{"formula": "delafossite AgAlO2", "sg": "R-3m", "case": "interstitial Al", "xc": "DD-RSH-CAM", "remark": "further charges may be stable", "transition level above valence band (+3/+2) [eV]": 0.82, "transition level below conduction band (+3/+2) [eV]": 2.68, "transition level above valence band (+2/+1) [eV]": 1.27, "transition level below conduction band (+2/+1) [eV]": 2.23}
{"formula": "Mn2TiV3(PO4)6", "sg": "R3, rhombohedral", "xc": "r²SCAN", "magnetic moment [μB per atom]": 0.1}
{"formula": "Lu2MnS4", "sg": "Fd-3m", "xc": "HSE06", "electronic permittivity": 5.30, "refractive index": 2.30, "birefringence": 0.000, "reflectance below the gap": 0.155, "electronic polarisability [Å³ per formula unit]": 22.7}
{"formula": "Ca10V6O25", "sg": "P-6, hexagonal", "xc": "r²SCAN", "remark": "signs depend on the cell's orientation", "electrons' part of the Pockels coefficient (r11) [pm/V]": 0.47, "electrons' part of the Pockels coefficient (r22) [pm/V]": -0.26}
{"formula": "Hf2Ni7", "sg": "C2/m, monoclinic", "xc": "r²SCAN", "resistivity times mean free path along worst axis [×10⁻¹⁶ Ω m²]": 13.3}
{"formula": "KCuTiBr6", "sg": "C2, monoclinic", "xc": "r2SCAN+rVV10", "nearest neighbours (Cu–Br) [Å]": 2.40, "nearest neighbours (Ti–Br) [Å]": 2.45, "nearest neighbours (K–Br) [Å]": 3.18}
{"formula": "a-Y0.8Zr0.2O1.6/GaN stack", "xc": "r2SCAN with hybrid band edges", "remark": "a learned potential made the glass", "hole barrier [eV]": 1.33}
{"formula": "Cu2ScInO4", "sg": "P-3m1, trigonal", "case": "H_i center, in the growth environment that most promotes this defect", "xc": "r2SCAN with HSE06 band edges", "formation energy with Fermi level at valence band top (charge +1) [eV]": 0.56, "formation energy with Fermi level at valence band top (charge 0) [eV]": 1.69, "formation energy with Fermi level at valence band top (charge -1) [eV]": 3.87}